Q: What does r²SCAN give for NaAl(CO<sub>3</sub>)(OH)<sub>2</sub> (Imma, no. 74)?
A: The electron density of states mass is 0.57 m_e, the effective density of conduction states at 300 K is 1.1e+19 per cm³, the distance to the next conduction band is 0.58 eV, the hole mass is 7.6 m_e, the hole density of states mass is 10 m_e and the effective density of valence states at 300 K is 8.2e+20 per cm³.

Q: What does HSE06 + spin-orbit coupling give for p-type conduction in Ag<sub>3</sub>NbS<sub>2</sub>Se<sub>2</sub> (Cmm2, no. 35)?
A: The highest power factor over relaxation time (with a coefficient of at least 100 microvolt per K, 300 K) is 13 ×10¹⁰ W/(m K² s).

Q: What does r2SCAN+rVV10 and r2SCAN give for Nb<sub>2</sub>O<sub>5</sub> (P2<sub>1</sub>/m, no. 11)?
A: The strongest infrared line is 478 cm-1, the strongest infrared line's intensity is 2829 km/mol, the total infrared intensity is 10847 km/mol and the highest polar longitudinal frequency is 1025 cm-1.

Q: What does r2SCAN+rVV10 with HSE06 band edges give for PtTeSe on In2Se3-oct (remark: this method failed a lab check: barrier for holes)?
A: The hole barrier from the lower sheet into the upper is -1.160 eV.

Task: estimate the r²SCAN result for an Y dopant on a Zr site in amorphous ZrSiO<sub>4</sub> (mean across sites) (remark: the same calculation in HSE06 failed its lab check; a learned potential made the glass).
Answer: transition level above valence band (0/-1) 0.40 eV

Task: estimate the r²SCAN result for NY<sub>3</sub>Zn (Pnma, no. 62).
Answer: energy of formation -0.98 eV per atom

Q: What does r²SCAN give for FeBeSi (Fdd2)?
A: The mean Bader charge (Fe) is -1.17 e, the mean Bader charge (Be) is 1.56 e and the mean Bader charge (Si) is -0.39 e.

Task: estimate the PBEsol+DMFT result for Co<sub>5</sub>Si (P4/mmm, no. 123).
Answer: largest lasting moment of a d shell in the paramagnet 0.997 μB, largest instantaneous moment of a d shell 1.675 μB and mass enhancement of the quasiparticles 2.453

Task: estimate the r2SCAN + spin-orbit coupling result for O<sub>8</sub>P<sub>2</sub>SrTi (C2/c, no. 15).
Answer: valence spin splitting 0.00 meV, valence spin splitting coefficient α 0.00 eV Å, conduction spin splitting 0.00 meV and conduction spin splitting coefficient α 0.00 eV Å

Task: estimate the r²SCAN result for Al<sub>8</sub>Pt (I4/mmm, no. 139).
Answer: nearest neighbours (Al–Al) 2.73 Å and nearest neighbours (Pt–Al) 2.76 Å

Task: estimate the PET-OMAD-S (machine-learned potential) result for RbRhS2 (R3m) (on the lattice of CsRhS2).
Answer: elastic constant C44 20.89 GPa, Poisson's ratio (Hill average) 0.273, longitudinal speed of sound in a polycrystal 4.335 km/s, transverse speed of sound in a polycrystal 2.422 km/s and elastic Debye temperature 288.4 K

Q: What does the study of doping limits (r2SCAN+rVV10, against HSE06's band edges) give for MoSSe (Pnnm, no. 58)?
A: The n-type doping limit below the conduction-band bottom is -1.04 eV.

Task: estimate the r²SCAN result for Hf4ZnN2 (Cmcm).
Answer: resistivity at 300 K 27.2 μΩ cm

Q: What does r2SCAN+U+rVV10 give for Au<sub>2</sub>I<sub>4</sub>Mn (I-42m, no. 121)?
A: The electron density of states mass is 0.23 m_e, the effective density of conduction states at 300 K is 2.8e+18 per cm³, the distance to the next conduction band of its spin is 0.70 eV, the hole mass is 1.1 m_e, the hole density of states mass is 1.8 m_e and the effective density of valence states at 300 K is 6.1e+19 per cm³.

Task: estimate the r²SCAN result for tetragonal Ba₂HFI₂ (P4̄m2) (uniaxial strain ε = +0.8% along [110]).
Answer: lowest optical phonon at the zone centre (negative if imaginary) 63.98 cm⁻¹, mean electronic relative permittivity 3.818 and long-wavelength refractive index (mean over directions) 1.954

Task: estimate the r2SCAN+rVV10 with HSE06 band edges result for the ZrS<sub>2</sub>(0001)/Si(110) heterojunction, fit 4.
Answer: valence offset (film less substrate) -0.240 eV and conduction offset (film less substrate) 0.315 eV

Q: What does r²SCAN give for MoU<sub>2</sub> (Fmmm, no. 69)?
A: The mean Bader charge (U) is 0.20 e and the mean Bader charge (Mo) is -0.39 e.

Q: What does r²SCAN give for ScB2C2 (Pbam)?
A: The compliances at 0 K (S11) is 1.63 1/TPa, the compliances at 0 K (S22) is 1.56 1/TPa, the compliances at 0 K (S33) is 4.09 1/TPa, the compliances at 0 K (S12) is -0.29 1/TPa, the compliances at 0 K (S13) is -0.15 1/TPa and the compliances at 0 K (S23) is -0.25 1/TPa.

Q: What does r²SCAN give for a neutral P antisite on the Ga site (site 7 of 8) in As<sub>6</sub>Ga<sub>8</sub>PSb (Pm, no. 6) (32-atom supercell)?
A: The mean outward shift of the defect site's first shell of neighbours is 0.005 Å and the largest shift of a host atom is 0.097 Å.

Q: What does r²SCAN give for Ca<sub>2</sub>O<sub>4</sub>Sn (Pccn, no. 56)?
A: The mean Bader basin volume (Ca) is 12.4 Å³, the mean Bader basin volume (Sn) is 9.5 Å³ and the mean Bader basin volume (O) is 15.2 Å³.

Task: estimate the r2SCAN+U+rVV10 result for TlMn2InBr8 (C2/m).
Answer: energy above hull 95 meV/atom, density 4.66 g/cm³ and formation energy with spin-orbit coupling -1.020 eV/atom

Task: estimate the r²SCAN result for the (0001) surface of F<sub>6</sub>LiRh (R-3, no. 148) (terminated by half a plane of Li over 3 F).
Answer: moment within spheres of topmost atoms (Rh) 0.96 μB

Task: estimate the r²SCAN result for As<sub>2</sub>Ho<sub>2</sub>Ni (P6<sub>3</sub>/mmc, no. 194).
Answer: plasma energy (a) 2.3 eV and plasma energy (c) 1.7 eV

Q: What does r2SCAN+rVV10 give for K2Al2Si3S10 (Fdd2)?
A: The energy above hull is 37 meV/atom, the cohesive energy is 4.33 eV/atom and the density is 2.11 g/cm³.